Calculated properties

Formula	Symmetry	Functional	Volume of the conventional unit cell (6 atoms) [Å³]
orthorhombic Sc2SeSI2	#25	vdW-DF-cx	176.3